Task: estimate the DFT (r2SCAN) result for RbCdHfF₇ [Cmcm].
Answer: ΔE_f -3.45 eV per atom

Q: What does optB88-vdW give for Cr₂WRh₉ [P3̄m1] (remark: doubtful: it includes the strain energy of another functional's geometry)?
A: The ΔE_f is -0.16 eV per atom.

Q: What does r2SCAN+rVV10 give for C₁₈H₁₇NO [P1̄]?
A: The ΔE_f is -0.07 eV per atom.

Q: What does DFT (r2SCAN) give for CsSnO₆I [P312]?
A: The ΔE_f is -1.18 eV per atom.

Task: estimate the DFT (r2SCAN) result for Y₂MgCu [Cmcm].
Answer: ΔE_f -0.10 eV per atom

Task: estimate the vdW-DF3-opt2 result for YAuGe [P63mc].
Answer: ΔE_f -0.89 eV per atom

Q: What does r2SCAN+rVV10 give for DyAgTe₂ [P4̄2₁m]?
A: The ΔE_f is -1.08 eV per atom.

Q: What does DFT (r2SCAN) give for CuGa [C2/m]?
A: The ΔE_f is -0.10 eV per atom.